Calculated properties

crystal	space group	theory	formation enthalpy [eV/atom]
HfTiMo14	Cmmm	r²SCAN	-0.05